Simulation summary

At the LAK level, pyrophanite (manganese titanate) (remark: in its own antiferromagnetic order) shows a total magnetic moment per atom of 0.00 Bohr magnetons per atom.
According to r2SCAN, a single sulfur impurity atom in body-centered tetragonal indium (remark: it replaces In) has an E_sol relative to the pure solute element of -0.09 eV, an enthalpy of solution at saturation of 1.32 eV and a ΔV of -1.4 Å³ per solute atom.
According to rev-vdW-DF2, NSe (P21/c) has an average electron effective mass of 0.61 m_0.
According to r2SCAN+rVV10, Pt₂S₆Te (P3̄1m) has a lightness (L*) of 73, a CIE a* of 0.00, a b* value of -3 and a C*_ab of 3.
At the r2SCAN level, zeta-dimanganese nitride shows a square root of the per-axis mean-square displacement (MSD) of Mn at 0 K of 0.042 Å and a square root of the per-axis mean-square displacement (MSD) of N at 0 K of 0.056 Å.
At the r2SCAN+rVV10 level, the 57Fe Mössbauer spectrum of C16H20FeN14S2 (P-1) shows a Fe IS vs. α-Fe of 0.40 mm/s, a Fe quadrupole splitting of -0.32 mm/s, a principal component of the electric field gradient at the iron site of -1.90 ×10²¹ V/m² and a (V_xx − V_yy)/V_zz at the Fe site of 0.27.
According to r2SCAN, Fe₈Sc₃Ti (R3m) has a logarithmic volume derivative of the magnetic moment of 0.85 and a bulk modulus B of 135 GPa.
At the r2SCAN level, Tm7Te (Cmcm) (remark: 4f moments left out; the magnetic order is undecided) shows a total magnetic moment per atom of 0.03 Bohr magnetons per atom.
According to r2SCAN+SOC, negative charge carriers (e⁻) in yavapaiite-type BaO₈P₂Ti has a Seebeck coefficient (1e+18 cm⁻³ doping, 900 K) of -792 μV K⁻¹, a Seebeck coefficient (1e+19 cm⁻³ doping, 900 K) of -594 μV K⁻¹, a Seebeck coefficient (1e+20 cm⁻³ doping, 900 K) of -395 μV K⁻¹ and a Seebeck coefficient (1e+21 cm⁻³ doping, 900 K) of -193 μV K⁻¹.
According to r2SCAN, AgNaS₄Y₂ (Imma) has an average electron effective mass of 0.66 m_0.
According to optB86b-vdW, AlCo₂NiPt₂ (P4mm) (remark: doubtful: it includes the strain energy of another functional's geometry) has an enthalpy of formation of -0.24 eV/atom.
At the r2SCAN level, CaCd₂F₉K₃ (P3̄m1) shows an electron DOS effective mass of 0.55 m_0, an electron effective density of states (Nc) at 300 K of 1e+19 per cm³, an energy separation between the two lowest conduction bands of 2.65 eV, a hole effective mass of 2.3 m_0, a hole density-of-states effective mass of 11 m_0 and an effective DOS N_v (T = 300 K) of 8.6e+20 per cm³.
At the r2SCAN+U level, Ca2CrRuO6 (C2/m) shows a site-projected magnetic moment of Cr of 2.25 μ_B and a site-projected magnetic moment of Ru of -1.47 μ_B.
At the r2SCAN+U level, Ba2BiCu4O8 (Cmmm) shows a principal component of the electric field gradient at the barium site of 9.06 ×10²¹ V/m², a (V_xx − V_yy)/V_zz at the Ba site of 0.81, a Ba quadrupolar coupling magnitude of 51.7 MHz, a max. NQR freq. (Ba) of 28.5 MHz, a principal component of the electric field gradient at the bismuth site of -4.82 ×10²¹ V/m² and a (V_xx − V_yy)/V_zz at the Bi site of 0.36.
At the r2SCAN level, B₅F₃O₇Pb (Cmc2₁) shows an average frequency weighted by the Pb partial VDOS of 77 cm⁻¹, an average frequency weighted by the B partial VDOS of 888 cm⁻¹, an average frequency weighted by the O partial VDOS of 592 cm⁻¹ and an average frequency weighted by the F partial VDOS of 344 cm⁻¹.
At the r2SCAN+rVV10 with HSE06 band edges level, In on Ag's site in AgIn2PSe2 (I-4m2) (in the growth that favours it most) (remark: further charges may be stable) shows a ΔE_f(q = +2) with the Fermi energy at the VBM of -0.76 eV, a ΔE_f(q = +1) with the Fermi energy at the VBM of 0.06 eV and a ΔE_f(q = 0) with the Fermi energy at the VBM of 0.91 eV.
At the r2SCAN level, AlCu₂InS₂Se₂ (P1) shows an electronic dielectric constant of 7.66, an ionic dielectric constant of 2.51, a refractive index of 2.77, an optical birefringence of 0.058, a reflectivity below the band gap of 0.220 and an α_e of 28.1 Å³ per formula unit.
At the r2SCAN level, Pd₅Zn (Cmmm) (remark: metallic, and in good metals electrons carry most of the heat) shows a B/G of 3.64, a speed of sound (longitudinal) of 4.62 km/s, a transverse sound velocity of 2.07 km/s, a v_m of 2.34 km/s, a θ_D of 285 K and a theoretical minimum κ_L of 0.82 W/mK.
According to r2SCAN+rVV10, AgBaCl₆Mg (C2) has an energy offset ΔE to the next same-spin valence band of 0.12 eV.
At the r2SCAN level, ZrCuZn3 (P21/m) shows a reflectance at 450 nm of 47 %, a reflectance at 550 nm of 49 %, a reflectance at 633 nm of 54 % and a reflectance at 650 nm of 55 %.
At the r2SCAN level, O₆OsRbSb (Imma) shows a total magnetic moment per atom of 0.00 Bohr magnetons per atom.
According to PBEsol+SOC, C₂CoU₂ (I4/mmm) has a density of states N(E) averaged over approximately E_F ± 0.2 eV of 1.722 states/eV per atom.
At the r2SCAN level, spinel MgGa2O4 (Fd-3m) shows a B/G of 2.18, a speed of sound (longitudinal) of 7.58 km/s, a transverse sound velocity of 4.04 km/s, a v_m of 4.52 km/s, a θ_D of 617 K and a theoretical minimum κ_L of 1.8 W/mK.
According to r2SCAN+U+rVV10, Cl₆KMgTi (C2/c) has an average spin moment per Ti atom including induced moments of 1 μ_B.